r²SCAN+rVV10 predicts that BaCuScS3 in Cmcm, #63 has a cell volume per atom of 21 Å3/atom.